First-principles data

With r2SCAN, we obtain for trigonal cobalt nickel carbide Co3Ni3C (space group P-3m1) a cell volume of 149.8 Å³ and a number of formula units Z of 2.

With r2SCANh, we obtain for monoclinic Ca1 O16 S16 Zn31 (space group C2) a cell volume V of 1965 Å³ and a number of atoms in the cell of 128.

Calculations on Cu2Nb7TcO20F (space group Cm) with r2SCAN yield a cell volume V (62 atoms) of 683.9 Å³.

With r2SCAN, we obtain for rhombohedral manganese nickel arsenide MnNiAs (space group R3m) a volume of the conventional unit cell (hexagonal axes, Z = 9) of 387.7 Å³ and a volume per atom of 14.36 Å³.